First-principles data

We ran r2SCAN meta-GGA on Ac2 O2 Te1 (I4/mmm) and found that its atomic volume is 25 A^3/atom.

When Br2 I2 Ta1 (Immm) is calculated with r2SCAN+rVV10, the valence-band separation E_v1 − E_v2 is 0.40 eV.

We ran r2SCAN with spin–orbit coupling on B2 Nb1 Ni1 (Pnma) (remark: The undoped crystal's own electrons and holes change the coefficient by 10 μV/K or more up to 10²¹ per cm³ at 300 K, up to 10²¹ at 600 K and up to 10²¹ at 900 K, and the second set's often at heavier doping and lower temperature too. Those values, of which some even have their sign reversed, hang on the overlap, and on giving electrons and holes the same relaxation time. r2SCAN can close a real gap) and found that its Seebeck coefficient S of the undoped material at 300 K is -2 uV/K.

When Al2 Hf2 Sc1 (P4/mbm) is calculated with r2SCAN meta-GGA, the interband contribution to ε_2 at 0.5 eV is 45, the interband contribution to ε_2 at 0.75 eV is 29, the interband contribution to ε_2 at 1 eV is 25, the interband contribution to ε_2 at 1.25 eV is 26, the interband contribution to ε_2 at 1.5 eV is 19 and the interband contribution to ε_2 at 2 eV is 12.

We ran r2SCAN meta-GGA on a neutral Al vacancy in Ti3NiAl2N (Fd-3m) (Al-rich) and found that its formation energy before relaxation is 3.37 eV.

When Cl3 F1 Pb2 (C2/m) is calculated with r2SCAN+rVV10, the atomic volume is 27 A^3/atom.

When interstitial Mg in Cs1 H3 Mg1 (R-3m) (reservoirs: phases into which the host would decompose) is calculated with r2SCAN with HSE06 band edges (remark: further charges may be stable), the formation energy (charge +2, Fermi level at VBM) is -2.62 eV, the formation energy (charge +1, Fermi level at VBM) is 0.03 eV and the formation energy (charge 0, Fermi level at VBM) is 3.09 eV.

When CaMg2CdTe3Se (Cmcm) is calculated with PET-OMat-S (machine-learned potential), the formation energy per atom is -0.9 eV atom⁻¹.

When La3Bi6SbAs2 (C2/m) (-0.5% biaxial strain in the (010) plane) is calculated with DFT (PBEsol), the min. optical phonon freq. at Γ (imag. as negative) is 26.06 cm-1.

We ran r2SCAN meta-GGA on Ba1 Ge1 Li2 S4 (I-42m) and found that its electron DOS effective mass is 0.46 m_0, its N_c at 300 K is 7.7e+18 cm⁻³, its CB1–CB2 separation is 2.07 eV, its hole mass is 1.1 m_0, its m_h* (DOS) is 1.0 m_0 and its 300 K effective density of valence-band states N_V is 2.7e+19 cm⁻³.

We ran r2SCAN meta-GGA on a (-131)-oriented surface of Mn3 Pr2 S12 Sb4 (P-1) (S termination above PrSb, from the bulk band edges) (remark: 4f levels left out) and found that its conduction band minimum below the vacuum level is 3.5 eV.

When La5Ni2Ge (I4/mcm) is calculated with r2SCAN meta-GGA (remark: metallic, and in good metals electrons carry most of the heat), the Pugh ratio (K/G) is 4.08, the longitudinal wave speed c_L is 3.16 km s⁻¹, the transverse elastic wave velocity v_t is 1.36 km s⁻¹, the Debye velocity is 1.53 km s⁻¹, the Debye temperature is 153 K and the minimal lattice thermal conductivity (k_min) is 0.37 W m-1 K-1.